First-principles data

r2SCAN meta-GGA run on HfTi6Sn6 [P6/mmm] finished: electronic density of states N(E_F) with SO coupling = 0.47 per eV per atom